Simulation summary

- orthorhombic Ca2SiO4 (Fddd, no. 70): GGA-PBEsol lowest optical phonon frequency at Γ (imaginary shown as negative) 112.6 1/cm, mean electronic dielectric constant ε_∞ 3.161, n_∞ (orientational average) 1.778; vs measured: Ca2SiO4 (β (larnite), P21/c): refractive index 1.715 (at 589 nm)
- rhombohedral K3Ac3HfS8 (R-3m, no. 166): r2SCAN+rVV10 mean Bader atomic volume of potassium 21.7 Å³, mean Bader atomic volume of actinium 25.4 Å³, mean Bader atomic volume of hafnium 12.8 Å³, mean Bader atomic volume of sulfur 35.8 Å³
- triclinic CaCo2(P2O7)2 (P1, no. 1): r2SCAN+U magnetic transition temperature (MFA) 72 K, Curie-Weiss temperature θ_CW -92 K, magnon band width 11 meV, speed of the fastest magnons 6.4 km s⁻¹
- orthorhombic CoGa2O4 (Imma, no. 74): rVV10 (remark: in its own antiferromagnetic order) net magnetic moment μ 0.00 μB per atom
- FeRh5Ga6 (Immm): r²SCAN modulus of rigidity 81.0 GPa, Young's modulus (Y) 213 GPa, Poisson's coefficient ν 0.32, crystallographic density D_x 10.3 g cm⁻³, bulk modulus 194 GPa, A_U 0.12
- Tl2InNpS4 (P2/m): r2SCAN+rVV10 net magnetic moment μ 0.00 μB per atom
- bixbyite In2O3 (Ia-3), C on O's site next to C on O's site: HSE (remark: a level of C_O–C_O may be missing) pair binding energy (Fermi energy at the conduction band edge, isolated defects minus complex) 5.18 eV, pair binding energy (neutral defects, isolated defects minus complex) 5.18 eV
- PbZrO3(100) on top of BAs(110): r2SCAN+rVV10 work of separation W_sep 0.67 J/m², closest atomic contact across the interface 1.40 Å, interfacial dipole shift -1.17 eV
- triclinic RbSnAlF6 (P1, no. 1): HSE electron band mass 1.02 m₀
- LiSrSb (P4/nmm): DFT-LDA formation energy from the elements -1.02 eV per atom
- tetragonal ordered CuIn0.5Ga0.5S2 (I-42m, no. 121), Cu-site Pb, on 1 of 8 sublattice sites: GGA-PBEsol substitutional energy 2.02 eV
- AlInN2(010) [wurtzite (10-10)] on top of SrCO3(101): r2SCAN+rVV10 work of separation W_sep 0.85 J/m², closest atomic contact across the interface 2.38 Å, interfacial dipole shift 0.85 eV
- tetragonal Lu4HfN5 (I4/mmm, no. 139), (001) facet: r²SCAN (remark: on the first side of (001), next to Lu and N) energy barrier for H2 dissociation from the molecularly adsorbed state (r²SCAN) 0.47 eV, r2SCAN H2(g) dissociative chemisorption barrier 0.38 eV, E_ads(dissociated H2, adjacent fragments, r2SCAN) 0.16 eV, DFT-r2SCAN transition-state energy for bond cleavage in H2 0.38 eV
- tetragonal K2PtCl4 (P4/mmm, no. 123): r2SCAN+rVV10 Cl quadrupolar coupling magnitude 37.9 MHz, highest zero-field quadrupole resonance frequency of the Cl nuclei 19.0 MHz
- wurtzite-derived Mg2SbN3 (Cmc2_1, no. 36): HSE theoretical energy band gap 2.70 eV
- BiCuO(AsO4) (P-1): r²SCAN single-crystal elastic constant C44 36.5 GPa, single-crystal elastic constant C55 35.3 GPa, single-crystal elastic constant C66 37.3 GPa, single-crystal elastic constant C14 5.9 GPa, single-crystal elastic constant C15 8.6 GPa, single-crystal elastic constant C16 -7.9 GPa